First-principles data

Compound	Symmetry	Functional	Result
SrCaNi(PO4)2	P-1	r2SCAN+U	zz component of the Sr electric-field-gradient tensor in its principal axis system 6.08 ×10²¹ V/m²; Sr-site field-gradient asymmetry parameter 0.88; size of the Sr NMR quadrupolar coupling CQ 44.8 MHz; maximum strontium nuclear quadrupole resonance (NQR) frequency 6.98 MHz; zz component of the Ca electric-field-gradient tensor in its principal axis system -2.52 ×10²¹ V/m²; Ca-site field-gradient asymmetry parameter 0.34
Ba4ONF2	P2/m	r²SCAN	zz component of the O electric-field-gradient tensor in its principal axis system -0.56 ×10²¹ V/m²; O-site field-gradient asymmetry parameter 0.77; size of the O NMR quadrupolar coupling CQ 0.346 MHz; maximum oxygen nuclear quadrupole resonance (NQR) frequency 0.095 MHz; zz component of the N electric-field-gradient tensor in its principal axis system 0.45 ×10²¹ V/m²; N-site field-gradient asymmetry parameter 0.12
Ti2Ru4Ga3	P-3m1	r²SCAN	zz component of the Ti electric-field-gradient tensor in its principal axis system 1.82 ×10²¹ V/m²; Ti-site field-gradient asymmetry parameter 0.00; size of the Ti NMR quadrupolar coupling CQ 10.9 MHz; maximum titanium nuclear quadrupole resonance (NQR) frequency 2.33 MHz
Sc4Pd3Ga16	P4/mmm	r²SCAN	zz component of the Sc electric-field-gradient tensor in its principal axis system 1.54 ×10²¹ V/m²; Sc-site field-gradient asymmetry parameter 0.31; size of the Sc NMR quadrupolar coupling CQ 8.17 MHz; maximum scandium nuclear quadrupole resonance (NQR) frequency 1.73 MHz
HfTi2NiPd3As4	Pm	r²SCAN	zz component of the Hf electric-field-gradient tensor in its principal axis system -7.80 ×10²¹ V/m²; Hf-site field-gradient asymmetry parameter 0.08; size of the Hf NMR quadrupolar coupling CQ 636 MHz; maximum hafnium nuclear quadrupole resonance (NQR) frequency 136 MHz; zz component of the Ni electric-field-gradient tensor in its principal axis system 0.74 ×10²¹ V/m²; Ni-site field-gradient asymmetry parameter 0.34
La2RuCu	Amm2	r²SCAN	zz component of the Ru electric-field-gradient tensor in its principal axis system -4.49 ×10²¹ V/m²; Ru-site field-gradient asymmetry parameter 0.33; size of the Ru NMR quadrupolar coupling CQ 50.0 MHz; maximum ruthenium nuclear quadrupole resonance (NQR) frequency 14.7 MHz; zz component of the Cu electric-field-gradient tensor in its principal axis system 4.76 ×10²¹ V/m²; Cu-site field-gradient asymmetry parameter 0.76
BaCa19	P4/mmm	r²SCAN	zz component of the Ba electric-field-gradient tensor in its principal axis system 0.52 ×10²¹ V/m²; Ba-site field-gradient asymmetry parameter 0.00; size of the Ba NMR quadrupolar coupling CQ 2.97 MHz; maximum barium nuclear quadrupole resonance (NQR) frequency 1.48 MHz
ZrPd4In3	P4/mmm	r²SCAN	zz component of the Zr electric-field-gradient tensor in its principal axis system -1.18 ×10²¹ V/m²; Zr-site field-gradient asymmetry parameter 0.00; size of the Zr NMR quadrupolar coupling CQ 5.00 MHz; maximum zirconium nuclear quadrupole resonance (NQR) frequency 1.50 MHz; zz component of the Pd electric-field-gradient tensor in its principal axis system -1.66 ×10²¹ V/m²; Pd-site field-gradient asymmetry parameter 0.97
Hf6ON	R-3	r²SCAN	zz component of the Hf electric-field-gradient tensor in its principal axis system -14.7 ×10²¹ V/m²; Hf-site field-gradient asymmetry parameter 0.45; size of the Hf NMR quadrupolar coupling CQ 1199 MHz; maximum hafnium nuclear quadrupole resonance (NQR) frequency 252 MHz; zz component of the O electric-field-gradient tensor in its principal axis system -0.12 ×10²¹ V/m²; O-site field-gradient asymmetry parameter 0.00
LaCoGe3	Cmmm	r²SCAN	zz component of the La electric-field-gradient tensor in its principal axis system -2.98 ×10²¹ V/m²; La-site field-gradient asymmetry parameter 0.81; size of the La NMR quadrupolar coupling CQ 14.8 MHz; maximum lanthanum nuclear quadrupole resonance (NQR) frequency 2.96 MHz; zz component of the Co electric-field-gradient tensor in its principal axis system -3.72 ×10²¹ V/m²; Co-site field-gradient asymmetry parameter 0.19
Fr3Ca2I2Br5	I4/mmm	r2SCAN+rVV10	zz component of the Ca electric-field-gradient tensor in its principal axis system 0.041 ×10²¹ V/m²; Ca-site field-gradient asymmetry parameter 0.00; size of the Ca NMR quadrupolar coupling CQ 0.041 MHz; maximum calcium nuclear quadrupole resonance (NQR) frequency 0.009 MHz; zz component of the I electric-field-gradient tensor in its principal axis system 6.82 ×10²¹ V/m²; I-site field-gradient asymmetry parameter 0.00
TlP2	P2_1/c	r2SCAN+rVV10	zz component of the Tl electric-field-gradient tensor in its principal axis system -18.9 ×10²¹ V/m²; Tl-site field-gradient asymmetry parameter 0.25
La2Pd2Pb	P4/mbm	r²SCAN	zz component of the La electric-field-gradient tensor in its principal axis system 3.15 ×10²¹ V/m²; La-site field-gradient asymmetry parameter 0.20; size of the La NMR quadrupolar coupling CQ 15.7 MHz; maximum lanthanum nuclear quadrupole resonance (NQR) frequency 3.35 MHz; zz component of the Pd electric-field-gradient tensor in its principal axis system 12.9 ×10²¹ V/m²; Pd-site field-gradient asymmetry parameter 0.19
La6Ir3In	P21/m	r²SCAN	zz component of the In electric-field-gradient tensor in its principal axis system 12.5 ×10²¹ V/m²; In-site field-gradient asymmetry parameter 0.74; size of the In NMR quadrupolar coupling CQ 234 MHz; maximum indium nuclear quadrupole resonance (NQR) frequency 37.2 MHz
C11H20Cl3NO3	P21	r2SCAN+rVV10	zz component of the N electric-field-gradient tensor in its principal axis system 2.24 ×10²¹ V/m²; N-site field-gradient asymmetry parameter 0.90; size of the N NMR quadrupolar coupling CQ 1.11 MHz; maximum nitrogen nuclear quadrupole resonance (NQR) frequency 1.08 MHz
K2BaAcF8	I-4m2	r²SCAN	zz component of the Ba electric-field-gradient tensor in its principal axis system -4.47 ×10²¹ V/m²; Ba-site field-gradient asymmetry parameter 0.00; size of the Ba NMR quadrupolar coupling CQ 25.5 MHz; maximum barium nuclear quadrupole resonance (NQR) frequency 12.8 MHz; zz component of the Ac electric-field-gradient tensor in its principal axis system -3.55 ×10²¹ V/m²; Ac-site field-gradient asymmetry parameter 0.00